Simulation summary

At the HSE06 level, MgSc2F8 (space group C2/m, No. 12) shows a high-frequency dielectric constant ε∞ of 2.24, a refractive index n of 1.50, a birefringence δ of 0.077, a sub-gap reflectivity R of 0.040 and an electronic polarizability volume of 9.06 Å³ per formula unit.
At the r²SCAN level, ordered Ga0.5Al0.5Sb (space group P-4m2, No. 115) shows a high-frequency dielectric constant ε∞ of 12.54, a lowest Γ-point optical vibrational wavenumber of 65 cm⁻¹, a maximum zone-center phonon frequency with LO-TO splitting of 337 cm⁻¹ and a largest principal static dielectric constant of 13.8.
According to HSE06, DyZnPO (space group R-3m, No. 166) has a high-frequency dielectric constant ε∞ of 7.20, a refractive index n of 2.68, a birefringence δ of 0.129, a sub-gap reflectivity R of 0.209 and an electronic polarizability volume of 10.5 Å³ per formula unit.
At the r2SCAN+U and HSE06 level, trigonal Mn3B7O13F boracite shows a high-frequency dielectric constant ε∞ of 2.77, an ionic contribution to the dielectric constant of 3.98, a refractive index n of 1.66, a birefringence δ of 0.040, a sub-gap reflectivity R of 0.062 and an electronic polarizability volume of 20.3 Å³ per formula unit.
At the r²SCAN level, MgBeSiO4 (space group Pnma, No. 62) shows a high-frequency dielectric constant ε∞ of 2.91, a lowest Γ-point optical vibrational wavenumber of 135 cm⁻¹ and a maximum zone-center phonon frequency with LO-TO splitting of 1077 cm⁻¹.